DFT results

When Hg4MgSTe4 (#44) (-1% strain applied along the [001] axis) is calculated with DFT-r2SCAN, the longest distance from Hg to its first shell of neighbours is 2.843 Å and the mean transverse strain is 0.389 %.